Calculated properties

Compound & Space group & System & Method & Remark & Result \\
\hline
triclinic Bi$_2$TeSe$_5$ & P1 & - & r2SCAN+rVV10 & - & net magnetic moment μ 0.00 μB/atom \\
monoclinic SnZnAg$_2$S$_3$Te & Cm & - & MN15 & - & mean atomic volume 24.5 Å3/atom \\
tetragonal Al$_4$Au$_3$Sr & P4/mmm & - & r²SCAN & - & reflectance dip wavelength 450 nm; dip reflectance 34 % \\
HfZrO4 & Pc & La on Hf's site next to La on Hf's site, an ordered alloy & r²SCAN & the host may rearrange around La_Hf–La_Hf(+2); La_Hf–La_Hf can rearrange into a lower defect & metastable (2+/+) double donor level above the valence band -0.08 eV \\
monoclinic Co$_2$Mg$_3$La$_8$ & C2/m & - & r²SCAN & - & mean atomic volume 29.6 Å3/atom \\
Ca2Pt2Sn & C2/c & - & r²SCAN & - & mean atomic volume 22.6 Å3/atom \\
SbTe & P-3m1 & - & r2SCAN+rVV10 & without LO-TO splitting & highest Γ-point phonon frequency 179 cm-1 \\
tetragonal In$_4$CoMn$_3$ & P4/mmm & - & rSCAN & - & net magnetic moment μ 1.34 μB/atom \\
Cs₃ZnH₅ & I4/mcm, No. 140 & H vacancy defect, site 4c at 0 0 0 & r2SCAN with HSE06 band edges & further charges may be stable & zero-phonon line for hole capture in charge state 0 2.38 eV; relaxation energy for hole capture in charge state 0 0.51 eV; ⟨ħω⟩ (h⁺ capture, initial q = 0) 67 meV; classical activation energy for non-radiative capture of a hole by the defect with charge 0 1.73 eV; free-to-bound emission peak (radiative hole capture, initial q = 0) 1.87 eV; emission linewidth at 300 K for hole capture by the 0 charge state 0.47 eV \\
rock-salt YbTe & - & - & r2SCAN+rVV10 & - & shear modulus μ 33 GPa; modulus of elasticity 79 GPa \\
Cs2NaGaF6 & R-3m & - & r²SCAN & - & energy separation between the two highest valence bands 0.01 eV \\
MgHf2Ti3N6 & C2/m & - & r²SCAN & - & colour parameter L* 72; CIELAB a* 14; CIE b* 33; chroma C* 36 \\